V3GeN (Cmcm), (001) surface, ending in V over N; r2SCAN meta-GGA; E_vac − E_F: 3.88 eV
trigonal Cd₅ZnSSe₅ (P3m1); HSE06 hybrid DFT; average volume per atom: 27.5 Å³ per atom
cubic LiSr₂BrO₆ (Fm3̄m); HSE06 hybrid DFT; computed E_gap: 2.76 eV
KV(HPO3)2 (Cmc21), at 300 K; r2SCAN+U; median phonon group velocity (heat-carrying modes): 2.7 km s⁻¹
Al3N2As (Cmc21), +1.5% biaxial strain in the (001) plane; DD-r2SCANH; computed E_gap: 2.93 eV
SrCa2SbN (P4/mmm); r2SCAN meta-GGA; shortest Ca–N distance: 2.44 angstrom; shortest Sr–N distance: 2.57 angstrom; shortest Sr–Sb distance: 3.45 angstrom
trigonal zinc titanium nitride(112̄0) surface (P3m1); r2SCAN meta-GGA; surface formation energy: 1.44 J/m^2
Ti2VO4 (Fdd2); r2SCAN+U; maximum phonon wavenumber: 705 cm-1; frequency of the uppermost LO branch as q → 0: 705 cm-1; mean phonon frequency: 365 cm-1; Debye temperature θ_D from the average phonon frequency: 701 K; largest phonon band gap: 0 cm-1; zero-point energy (ZPE): 67.9 meV/atom